Calculated properties

At the DFT (r2SCAN) level, FeCoGa2 (space group P4/mmm) shows an unscreened plasma energy of the conduction electrons of 2.87 eV, a smallest principal Drude plasma energy ħω_p of 2.77 eV, a lowest plasmon energy of 18.19 eV, a solar absorptance αs (opaque) of 48 %, a daylight transmission at 10 nm thickness of 22 % and a width of the energy range where the principal components of Re ε differ in sign of 0.00 eV.
At the HSE06 + SOC level, n-type conduction in fibrous red P (space group P-1, no. 2) shows a Seebeck coefficient at 600 K and a carrier concentration of 1e+18 cm⁻³ of -689 μV K⁻¹, a Seebeck coefficient at 600 K and a carrier concentration of 1e+19 cm⁻³ of -491 μV K⁻¹, a Seebeck coefficient at 600 K and a carrier concentration of 1e+20 cm⁻³ of -294 μV K⁻¹ and a Seebeck coefficient at 600 K and a carrier concentration of 1e+21 cm⁻³ of -104 μV K⁻¹.
According to DFT (r2SCAN), BaPdPtSn2 (space group I-4m2, no. 119) has a real part of the relative permittivity at 633 nm of -3.6 and an ε″(633 nm) of 8.9.
At the DFT (r2SCAN) level, TiGeSb (space group P4/nmm) shows a mass density of 7.13 g/cc, a ΔE vs. competing phases of -3 meV atom⁻¹, an atomization energy per atom of 4.15 eV per atom and a density of states at the Fermi energy of 0.41 per eV per atom.